Simulation summary

According to r2SCAN+rVV10, ThTlBr5 [#71] has a n(Br 4p) per atom summed over filled states of 5.3 and an occupied Br 4p band center relative to the valence band maximum of -1.42 eV.

At the r2SCAN level, BiLuO4 [#88] shows a n(Bi 6p) per atom summed over filled states of 1.1, an occupied Bi 6p band center relative to the valence band maximum of -3.79 eV, a n(O 2p) per atom summed over filled states of 4.9 and an occupied O 2p band center relative to the valence band maximum of -1.96 eV.

At the r2SCAN+rVV10 level, C16H12Cl2CuN2O6 [#2] shows a n(C 2p) per atom summed over filled states of 2.7, an occupied C 2p band center relative to the valence band maximum of -5.41 eV, a n(O 2p) per atom summed over filled states of 4.8, an occupied O 2p band center relative to the valence band maximum of -4.38 eV, a n(Cl 3p) per atom summed over filled states of 3.2 and an occupied Cl 3p band center relative to the valence band maximum of -4.70 eV.

According to r2SCAN, CoPd8Zn2 [C2/m] has a n(Co 3d) per atom summed over filled states of 7.5, a normalized first moment of the occupied Co 3d projected density of states about EF of -2.75 eV, a n(Pd 4d) per atom summed over filled states of 9.4, a normalized first moment of the occupied Pd 4d projected density of states about EF of -2.65 eV, a n(Zn 3d) per atom summed over filled states of 10 and a normalized first moment of the occupied Zn 3d projected density of states about EF of -7.06 eV.

At the r2SCAN level, AgPd8Mg2 [#12] shows a n(Pd 4d) per atom summed over filled states of 9.5, a normalized first moment of the occupied Pd 4d projected density of states about EF of -2.36 eV, a n(Ag 4d) per atom summed over filled states of 9.8 and a normalized first moment of the occupied Ag 4d projected density of states about EF of -4.26 eV.

According to r2SCAN, Np2NaCs3O9 [#164] has a n(Cs 5p) per atom summed over filled states of 5.9, an occupied Cs 5p band center relative to the valence band maximum of -6.19 eV, a n(Np 6d) per atom summed over filled states of 1.7, an occupied Np 6d band center relative to the valence band maximum of -3.17 eV, a n(Np 5f) per atom summed over filled states of 3.5 and an occupied Np 5f band center relative to the valence band maximum of -2.04 eV.

At the r2SCAN level, YSb5O12 [#166] shows a n(Y 4d) per atom summed over filled states of 1.0, an occupied Y 4d band center relative to the valence band maximum of -2.55 eV, a n(Sb 5s) per atom summed over filled states of 1.0, an occupied Sb 5s band center relative to the valence band maximum of -6.41 eV, a n(Sb 5p) per atom summed over filled states of 1.2 and an occupied Sb 5p band center relative to the valence band maximum of -3.88 eV.

According to r2SCAN+U, CaMn3Ga4O12 [Im-3] has a n(O 2p) per atom summed over filled states of 5.0 and a normalized first moment of the occupied O 2p projected density of states about EF of -2.43 eV.

According to r2SCAN, Sn2Pd3RhLa2 [#156] has a n(La 5d) per atom summed over filled states of 2.0, a normalized first moment of the occupied La 5d projected density of states about EF of -2.51 eV, a n(La 4f) per atom summed over filled states of 0.2, a normalized first moment of the occupied La 4f projected density of states about EF of -2.11 eV, a n(Rh 4d) per atom summed over filled states of 8.4 and a normalized first moment of the occupied Rh 4d projected density of states about EF of -2.21 eV.

According to r2SCAN, Mn21V2C6 [#1] has a n(V 3d) per atom summed over filled states of 3.9, a normalized first moment of the occupied V 3d projected density of states about EF of -1.98 eV, a n(Mn 3d) per atom summed over filled states of 5.7, a normalized first moment of the occupied Mn 3d projected density of states about EF of -2.76 eV, a n(C 2p) per atom summed over filled states of 3.6 and a normalized first moment of the occupied C 2p projected density of states about EF of -5.17 eV.

At the r2SCAN+U level, Ti2VO7P [#1] shows a n(Ti 3d) per atom summed over filled states of 2.0, an occupied Ti 3d band center relative to the valence band maximum of -4.62 eV, a n(V 3d) per atom summed over filled states of 3.4, an occupied V 3d band center relative to the valence band maximum of -1.09 eV, a n(P 3p) per atom summed over filled states of 1.0 and an occupied P 3p band center relative to the valence band maximum of -8.32 eV.

According to r2SCAN+rVV10, Ba6AsPo2I3 [#12] has a n(Ba 5p) per atom summed over filled states of 6.0, a normalized first moment of the occupied Ba 5p projected density of states about EF of -15.00 eV, a n(As 4s) per atom summed over filled states of 1.8, a normalized first moment of the occupied As 4s projected density of states about EF of -10.22 eV, a n(As 4p) per atom summed over filled states of 5.0 and a normalized first moment of the occupied As 4p projected density of states about EF of -2.28 eV.

According to r2SCAN+U, Y3Cu2CmO8 [#99] has a n(Y 4d) per atom summed over filled states of 1.2, an occupied Y 4d band center relative to the valence band maximum of -3.50 eV, a n(Cu 3d) per atom summed over filled states of 9.2, an occupied Cu 3d band center relative to the valence band maximum of -4.74 eV, an occupation number n_6d per Cm atom of 1.2 and an occupied Cm 6d band center relative to the VBM of -3.61 eV.

At the r2SCAN level, GaZrCu2 [#225] shows a n(Cu 3d) per atom summed over filled states of 9.7, a normalized first moment of the occupied Cu 3d projected density of states about EF of -3.94 eV, a n(Zr 4d) per atom summed over filled states of 3.4, a normalized first moment of the occupied Zr 4d projected density of states about EF of -3.03 eV, a n(Ga 4s) per atom summed over filled states of 1.2 and a normalized first moment of the occupied Ga 4s projected density of states about EF of -7.67 eV.

According to r2SCAN, Sr2LiSiO4F [#11] has a n(Si 3p) per atom summed over filled states of 0.9, an occupied Si 3p band center relative to the valence band maximum of -3.40 eV, a n(O 2p) per atom summed over filled states of 5.3, an occupied O 2p band center relative to the valence band maximum of -1.87 eV, a n(F 2p) per atom summed over filled states of 5.8 and an occupied F 2p band center relative to the valence band maximum of -3.23 eV.

At the r2SCAN level, ThGeN [#11] shows a n(Th 6d) per atom summed over filled states of 1.9, a normalized first moment of the occupied Th 6d projected density of states about EF of -3.27 eV, a n(Th 5f) per atom summed over filled states of 0.6, a normalized first moment of the occupied Th 5f projected density of states about EF of -2.09 eV, a n(Ge 4s) per atom summed over filled states of 1.4 and a normalized first moment of the occupied Ge 4s projected density of states about EF of -8.33 eV.

According to r2SCAN, Ga5La3SiO14 [#143] has a n(La 5d) per atom summed over filled states of 1.1, an occupied La 5d band center relative to the valence band maximum of -2.39 eV, a n(La 4f) per atom summed over filled states of 0.2, an occupied La 4f band center relative to the valence band maximum of -1.54 eV, a n(Ga 4s) per atom summed over filled states of 0.5 and an occupied Ga 4s band center relative to the valence band maximum of -5.10 eV.

According to r2SCAN, Al6Ga2Co [#189] has a n(Co 3d) per atom summed over filled states of 8.1, a normalized first moment of the occupied Co 3d projected density of states about EF of -1.97 eV, a n(Ga 4s) per atom summed over filled states of 1.1, a normalized first moment of the occupied Ga 4s projected density of states about EF of -6.41 eV, a n(Ga 4p) per atom summed over filled states of 2.4 and a normalized first moment of the occupied Ga 4p projected density of states about EF of -3.54 eV.

At the r2SCAN level, Al2In5Hf4 [#10] shows a n(Hf 5d) per atom summed over filled states of 3.2, a normalized first moment of the occupied Hf 5d projected density of states about EF of -2.25 eV, a n(In 5s) per atom summed over filled states of 1.0, a normalized first moment of the occupied In 5s projected density of states about EF of -6.36 eV, a n(In 5p) per atom summed over filled states of 2.2 and a normalized first moment of the occupied In 5p projected density of states about EF of -3.45 eV.

At the r2SCAN level, In2CoLa6C [#148] shows a n(In 5s) per atom summed over filled states of 1.3, a normalized first moment of the occupied In 5s projected density of states about EF of -5.09 eV, a n(In 5p) per atom summed over filled states of 2.3, a normalized first moment of the occupied In 5p projected density of states about EF of -1.06 eV, a n(C 2p) per atom summed over filled states of 3.0 and a normalized first moment of the occupied C 2p projected density of states about EF of -2.21 eV.

According to r2SCAN+U, Rb3Ce(AsO4)2 [P-3m1] has a n(As 4s) per atom summed over filled states of 0.5, an occupied As 4s band center relative to the valence band maximum of -10.03 eV, a n(As 4p) per atom summed over filled states of 1.2, an occupied As 4p band center relative to the valence band maximum of -6.56 eV, a n(O 2p) per atom summed over filled states of 5.0 and an occupied O 2p band center relative to the valence band maximum of -4.28 eV.

At the r2SCAN level, Al2Au4Ba3 [#12] shows a n(Ba 5p) per atom summed over filled states of 6.0, a normalized first moment of the occupied Ba 5p projected density of states about EF of -14.00 eV, a n(Au 5d) per atom summed over filled states of 9.7, a normalized first moment of the occupied Au 5d projected density of states about EF of -4.78 eV, a n(Al 3p) per atom summed over filled states of 2.6 and a normalized first moment of the occupied Al 3p projected density of states about EF of -2.61 eV.

According to r2SCAN+U, IrCoAgO6 [#163] has a n(Ag 4d) per atom summed over filled states of 9.4, a normalized first moment of the occupied Ag 4d projected density of states about EF of -3.15 eV, a n(Co 3d) per atom summed over filled states of 7.1, a normalized first moment of the occupied Co 3d projected density of states about EF of -2.76 eV, a n(Ir 5d) per atom summed over filled states of 6.0 and a normalized first moment of the occupied Ir 5d projected density of states about EF of -5.40 eV.

At the r2SCAN level, Hf2Ti3Zn3 [Pmmm] shows a n(Hf 5d) per atom summed over filled states of 3.6, a normalized first moment of the occupied Hf 5d projected density of states about EF of -1.72 eV, a n(Ti 3d) per atom summed over filled states of 3.0, a normalized first moment of the occupied Ti 3d projected density of states about EF of -1.18 eV, a n(Zn 3d) per atom summed over filled states of 9.9 and a normalized first moment of the occupied Zn 3d projected density of states about EF of -7.16 eV.